Computed values

orthorhombic Bi₂O₉SrTa₂ (space group Aea2)
functional: r2SCAN
spontaneous polarisation: 48.0 μC cm⁻²
barrier height for polarisation switching, upper bound: 7.6 meV per atom
polar well depth ΔE per atom (upper bound): 7.6 meV per atom
upper bound on the ideal switching field: 4.2 MV/cm
nonpolar reference energy per atom above the polar state: 7.6 meV per atom
experiment: Bi2O9SrTa2 (Cmc21): spontaneous polarisation = 5.8 μC/cm² (ceramic, 298 K)

Ba4Te3S (space group Pmmm)
functional: r2SCAN+rVV10
spontaneous polarisation: 0.0 μC cm⁻²

MgTi2O5 (space group Cmc21)
functional: r2SCAN
spontaneous polarisation: 21.4 μC cm⁻²
barrier height for polarisation switching, upper bound: 26.5 meV per atom
polar well depth ΔE per atom (upper bound): 26.5 meV per atom
upper bound on the ideal switching field: 27.8 MV/cm
nonpolar reference energy per atom above the polar state: 26.5 meV per atom